First-principles data

Task: estimate the HSE06+BSE result for Föppl-structure dilithium peroxide ((0001)-plane biaxial strain: +0.8%).
Answer: lowest direct exciton binding energy 2.556 eV and E_X (lowest bright state) 3.581 eV

Task: estimate the HSE06+BSE result for NaKInGaF6 in F-43m.
Answer: lowest direct exciton binding energy 0.978 eV, E_X (lowest bright state) 4.266 eV and index of refraction at 589 nm (excitons included) 1.833

Task: estimate the G0W0+BSE result for orthorhombic H2HgNCl in Pmma (ε_[010] = -1%, uniaxial).
Answer: lowest direct exciton binding energy 0.571 eV and index of refraction at 589 nm (excitons included) 1.929

Task: estimate the HSE06+BSE result for tetragonal Ba2MgF6 in I4/mmm (ε_biax = +1.5% in the (001) plane, all other strains zero) (remark: doubtful: the reference from which the result counts may be unsound).
Answer: lowest direct exciton binding energy 1.126 eV